DFT results

DFT-HSE06 gives zincblende CdSe (F-43m, No. 216) a C<sub>33</sub> of 63.1 GPa, a C<sub>44</sub> of 23.8 GPa and a C<sub>66</sub> of 23.8 GPa.
CAM-B3LYP+SOC gives HfThBr8 (I-4m2) a C<sub>33</sub> of 33.43 GPa, a C<sub>44</sub> of 2.82 GPa, a Voigt-Reuss-Hill Poisson ratio ν<sub>VRH</sub> of 0.345, an aggregate compressional wave velocity V<sub>P</sub> of 2.898 km s⁻¹, a v<sub>t</sub> (polycrystal) of 1.411 km s⁻¹ and a Debye characteristic temperature from elastic data of 150.0 K.
rVV10 gives Ge<sub>2</sub>Sb<sub>2</sub>S<sub>2</sub>Te<sub>3</sub> (R3m, No. 160) a C<sub>33</sub> of 38.42 GPa, a C<sub>44</sub> of 15.39 GPa and a Voigt-Reuss-Hill Poisson ratio ν<sub>VRH</sub> of 0.304.
DFT-r2SCAN gives GeSi<sub>4</sub>C<sub>4</sub>Sn (I-4, No. 82) a C<sub>33</sub> of 296.2 GPa, a C<sub>44</sub> of 171.3 GPa, a Voigt-Reuss-Hill Poisson ratio ν<sub>VRH</sub> of 0.182, an empirically predicted hardness H<sub>V</sub> of 20.21 GPa, an aggregate compressional wave velocity V<sub>P</sub> of 8.793 km s⁻¹ and a v<sub>t</sub> (polycrystal) of 5.484 km s⁻¹.
DFT-r2SCAN gives RhNi<sub>3</sub>Zn<sub>4</sub> (P4/mmm, No. 123) a C<sub>33</sub> of 225.6 GPa, a C<sub>44</sub> of 119.2 GPa, a Voigt-Reuss-Hill Poisson ratio ν<sub>VRH</sub> of 0.322, an aggregate compressional wave velocity V<sub>P</sub> of 5.398 km s⁻¹, a v<sub>t</sub> (polycrystal) of 2.764 km s⁻¹ and a Debye characteristic temperature from elastic data of 402.3 K.
DFT-HSE06 predicts that MoReGaC (P-3m1, No. 164) has a C<sub>33</sub> of 330.0 GPa, a C<sub>44</sub> of 86.15 GPa, a Voigt-Reuss-Hill Poisson ratio ν<sub>VRH</sub> of 0.405, an aggregate compressional wave velocity V<sub>P</sub> of 4.720 km s⁻¹, a v<sub>t</sub> (polycrystal) of 1.888 km s⁻¹ and a Debye characteristic temperature from elastic data of 270.4 K.
HSEsol gives AlB2-type VB<sub>2</sub> a C<sub>33</sub> of 594 GPa, a C<sub>44</sub> of 262 GPa and a C<sub>66</sub> of 323 GPa.
DFT-PBEsol gives ZrVC<sub>2</sub> (P6<sub>3</sub>/mmc, No. 194) a C<sub>33</sub> of 451.0 GPa, a C<sub>44</sub> of 207.1 GPa, a Voigt-Reuss-Hill Poisson ratio ν<sub>VRH</sub> of 0.252, an aggregate compressional wave velocity V<sub>P</sub> of 8.451 km s⁻¹, a v<sub>t</sub> (polycrystal) of 4.868 km s⁻¹ and a Debye characteristic temperature from elastic data of 732.1 K.
DFT-PBEsol gives NaSnCl<sub>3</sub> (R3c, No. 161) a C<sub>33</sub> of 17.42 GPa, a C<sub>44</sub> of 5.55 GPa, a maximum zone-centre vibrational frequency of the computational cell of 239.0 cm⁻¹, a Voigt-Reuss-Hill Poisson ratio ν<sub>VRH</sub> of 0.369, an aggregate compressional wave velocity V<sub>P</sub> of 2.626 km s⁻¹ and a v<sub>t</sub> (polycrystal) of 1.196 km s⁻¹.
DFT-PBEsol gives Ru<sub>5</sub>Cu (P-62m, No. 189) a C<sub>33</sub> of 580.0 GPa, a C<sub>44</sub> of 114.0 GPa, a direction-averaged ω<sub>p</sub> of 4.357 eV, a Drude plasma frequency for light polarized in the basal plane of 4.236 eV, an ω<sub>p</sub> ∥ c of 4.589 eV and a direction-averaged resistivity scaling figure of merit (ρ<sub>0λ</sub>) of 9.739 10⁻¹⁶ Ω m².
DFT-PBEsol gives Lu<sub>4</sub>SnN<sub>2</sub>S (P-6m2, No. 187) a C<sub>33</sub> of 242.2 GPa, a C<sub>44</sub> of 88.32 GPa, a Voigt-Reuss-Hill Poisson ratio ν<sub>VRH</sub> of 0.221, an aggregate compressional wave velocity V<sub>P</sub> of 4.723 km s⁻¹, a v<sub>t</sub> (polycrystal) of 2.829 km s⁻¹ and a Debye characteristic temperature from elastic data of 361.2 K.
DFT (LDA) gives TlK<sub>4</sub>CuO<sub>2</sub>S (P4/mmm, No. 123) a C<sub>33</sub> of 88.45 GPa, a C<sub>44</sub> of 7.24 GPa, a Voigt-Reuss-Hill Poisson ratio ν<sub>VRH</sub> of 0.336, an aggregate compressional wave velocity V<sub>P</sub> of 3.768 km s⁻¹, a v<sub>t</sub> (polycrystal) of 1.872 km s⁻¹ and a Debye characteristic temperature from elastic data of 213.8 K.
optB86b-vdW gives KPb2Cl5 (P21/c) (remark: it relaxed far from the starting structure) a C<sub>33</sub> of 38.9 GPa, a C<sub>44</sub> of 13.0 GPa and a C<sub>66</sub> of 16.8 GPa.